crystal	symmetry	functional	remark	result
Ca6Bi2PS	P2_1/c	HSE06 hybrid DFT	-	calculated band-gap energy 0.0 eV
NiP2O7	C2	r2SCAN+U shifted to the HSE06 gap	-	n(0) 2.51; ε_inf 6.31; 589 nm refractive index 2.32; birefringence Δn at long wavelengths 0.727; refractive-index anisotropy at 589 nm 0.749; E_onset (direct absorption, α = 1/μm) 1.37 eV
Ca3Ga3Si	C2/m	r2SCAN meta-GGA	-	atomic volume 24 Å³ per atom
Ni3In2	P-3m1	DFT (PBEsol)	without LO-TO splitting	maximum zone-center phonon frequency (no LO-TO splitting) 237 1/cm
Cd2GeCl6	P-31m	r2SCAN+rVV10	-	electron DOS mass mde 0.59 mₑ; 300 K effective density of conduction-band states NC 1.1e+19 cm^-3; energy distance from the lowest conduction band to the next 0.44 eV; effective mass of holes 1.4 mₑ; hole DOS mass mdh 1.4 mₑ; effective density of states in the valence band at room temperature 4e+19 cm^-3
RbBrCl	I4/mmm	r2SCAN+rVV10	-	electron effective mass in the ab plane 6.3 mₑ; electron effective mass along [001] 0.58 mₑ
CaTiO3	P2_1/c	r2SCAN meta-GGA	-	avg. Bader charge (Ca) 1.60 e; avg. Bader charge (Ti) 2.26 e; avg. Bader charge (O) -1.29 e
Ti3OsIr	Cmcm	r2SCAN meta-GGA	-	magnetic moment per atom 0.0 μB/atom